We ran GGA-PBEsol on V3AlN [Cmcm] and found that its unit cell volume (20 atoms) is 235.4 Å³.

We ran MS-PBEl on RbKNaSb [P63mc] (remark: doubtful: the cell isn't fully relaxed) and found that its cell volume V (Z = 2) is 335.2 Å³.